DFT results

According to r2SCAN meta-GGA, La5Y2Rh3 (space group #199) has a conventional cell volume (Z = 4) of 1138 Å³ and a volume per atom of 28.44 Å³.